Simulation summary

DFT-PBEsol gives Fe8Rh3Mn2Ni3 (Amm2) (remark: doubtful) an enthalpy of formation of 0.01 eV/atom.
a hydrogen-like model (on r2SCAN+rVV10's band mass) gives Cd on the As site in GeAs2Se4 (R-3m) (remark: a hydrogen-like estimate) an acceptor ionization energy of 0.00 eV and a distance of the deepest charge transition level from the closer band edge of 0.00 eV.
r2SCAN+SOC predicts that As2Se2S (C2/m) has an energy separation of the spin-split valence bands of 0.00 meV, a VB spin-splitting coefficient α of 0.00 eV Å, a conduction-band spin splitting Δ_c of 0.00 meV and a linear spin-splitting coefficient of the conduction band of 0.00 eV Å.
DFT-r2SCAN gives TiZnSn (Cmmm) an interband ε_2 averaged over 800–2500 nm of 29.